DFT results

We ran HSE06+D3 on xenon difluoride (I4/mmm) and found that its unit cell volume (6 atoms) is 138.2 Å³.

When ST12 silicon is calculated with PET-OMat-S (machine-learned potential), the unit cell volume (12 atoms) is 221.2 Å³.

We ran r2SCAN on F1 H1 Pu1 (P4/nmm) and found that its cell volume (Z = 2) is 87.78 Å³.

When F1 H1 Li4 Pd2 (P-6m2) is calculated with r2SCAN, the volume of the unit cell (Z = 1) is 87.68 Å³.

When In1 S2 Sc1 (P63/mmc) is calculated with PET-OMAD-S (machine-learned potential), the cell volume V (Z = 2) is 171.5 Å³ and the volume per atom is 21.44 Å³.

We ran PBEsol on Ge4 Hf1 Ni4 Pd2 V1 (I4mm) and found that its conventional cell volume is 329.7 Å³ and its number of formula units Z is 2.

We ran HISS on Au2 Bi1 In1 Ni1 (P3m1) and found that its unit cell volume (10 atoms) is 224.7 Å³ and its volume per atom is 22.47 Å³.

We ran LDA on Au1 Ba1 Bi1 Sr1 (F-43m) and found that its cell volume V (Z = 4) is 501.4 Å³.

We ran PBEsol on B2 PdCu (Pm-3m) and found that its unit cell volume (2 atoms) is 25.97 Å³ and its volume per atom is 12.99 Å³.

We ran r2SCAN on Al3 Co4 Ge1 (R-3m) and found that its unit cell volume (hexagonal axes) is 275.5 Å³, its number of atoms in the cell is 24 and its volume per atom is 11.48 Å³.

We ran PBEsol on zinc-blende ZnS (F-43m) and found that its cell volume is 153.4 Å³ and its number of formula units Z is 4.

When Co3 Fe2 Ni2 Pt7 (P4mm) is calculated with SevenNet-0 (machine-learned potential), the unit-cell volume is 189.6 Å³ and the number of atoms in the cell is 14.

We ran r²SCAN+rVV10 on Hg1 O6 Sc2 Si1 (C2/c) and found that its unit cell volume (40 atoms) is 482.8 Å³.

We ran r²SCAN+rVV10 on Sr2Zn2I (P63/mmc) and found that its unit cell volume is 306.7 Å³ and its number of formula units Z is 2.

When C2 Nb1 Ta1 (Imma) is calculated with PBE, the cell volume V is 359.0 Å³, the number of formula units Z is 8 and the volume per atom is 11.22 Å³.

When Bi2 Ca1 O4 (C2/m) is calculated with HSE06, the cell volume V (Z = 2) is 245.2 Å³.

When Ca1 Mg1 O8 S2 (R-3) is calculated with PBEsol, the unit-cell volume (hexagonal axes, 36 atoms) is 399.3 Å³.

We ran r2SCAN on scheelite-type CsRuO4 (I41/a) and found that its cell volume is 502.6 Å³, its number of formula units Z is 4 and its volume per atom is 20.94 Å³.

When α-zinc phosphide is calculated with PET-OMat-S+D3(BJ) (machine-learned potential), the unit cell volume is 719.0 Å³, the number of formula units Z is 8 and the volume per atom is 17.98 Å³.

When Ge1 S1 Se1 (P3m1) is calculated with r²SCAN+rVV10, the cell volume (3 atoms) is 64.12 Å³ and the volume per atom is 21.37 Å³.

We ran rVV10 on Al3 Ga3 N4 Sb2 (P3m1) and found that its unit cell volume (12 atoms) is 197.0 Å³ and its volume per atom is 16.42 Å³.

We ran PET-OMAD-S (machine-learned potential) on B2 Pb1 Se4 (I422) and found that its unit cell volume is 300.6 Å³ and its number of formula units Z is 2.

We ran optB88-vdW on CdZnSeTe (R3m) and found that its conventional cell volume (hexagonal axes, 12 atoms) is 360.3 Å³.

We ran r2SCAN on HfNiP (P-6m2) and found that its volume of the conventional unit cell is 42.78 Å³ and its number of formula units Z is 1.